DFT results

Task: estimate the DD-RSH-CAM result for Ga3AlP2As2 (space group Fmm2, No. 42) (+3.6% shear deformation between [010] and [001]).
Answer: calculated direct band gap 1.969 eV